Computed values

Cu7Ag16KP8S32 in No. 82
functional: r2SCANh
unit cell volume: 2621 Å³
number of atoms in the cell: 128
volume per atom: 20.48 Å³

Al6CoNiPt2 in No. 156
functional: r2SCAN+rVV10
unit cell volume (Z = 1): 146.6 Å³

La4Pt3O10 in I4/mmm
functional: GGA-PBEsol
unit cell volume (Z = 2): 463.2 Å³

Sn3Ba2O8 in No. 12
functional: r²SCAN
unit cell volume (Z = 2): 421.7 Å³

VSnO2 in R-3m
functional: LDA
unit cell volume (hexagonal axes): 157.0 Å³
number of atoms in the cell: 12

RuTa5 in No. 65
functional: r²SCAN
unit cell volume: 205.2 Å³
number of formula units Z: 2
volume per atom: 17.10 Å³

W2CuN3 in No. 164
functional: r²SCAN
unit cell volume: 64.32 Å³
number of atoms in the cell: 6

AlRuCl6 in No. 166
functional: optPBE-vdW
remark: not the ground state
unit cell volume (hexagonal axes, 24 atoms): 723.4 Å³
volume per atom: 30.14 Å³

ZnRuNi5Hf in No. 38
functional: MACE-MPA-0 (machine-learned potential)
unit cell volume: 204.4 Å³
number of formula units Z: 2

Sn3Ge3Se5Te in No. 99
functional: AM05
unit cell volume: 301.5 Å³
number of formula units Z: 1

BaCaPt2Ga4 in Amm2
functional: r²SCAN
unit cell volume: 350.4 Å³
number of atoms in the cell: 16

Al2Ti in No. 141
functional: PET-OMat-S (machine-learned potential)
unit cell volume: 382.2 Å³
number of formula units Z: 8

AgCaAs in No. 216
functional: vdW-DF-cx
unit cell volume: 273.5 Å³
number of atoms in the cell: 12

AlTa4C3 MAX phase
functional: HSE06+D3
unit cell volume (16 atoms): 196.6 Å³

In3GaAl2PN5 in Cm
functional: PET-MAD-S 1.6 (machine-learned potential)
unit cell volume: 341.4 Å³
number of atoms in the cell: 24
volume per atom: 14.23 Å³

Ga2Fe2S5 in No. 164
functional: LDA
remark: not the ground state; doubtful
unit cell volume (Z = 1): 146.4 Å³
volume per atom: 16.26 Å³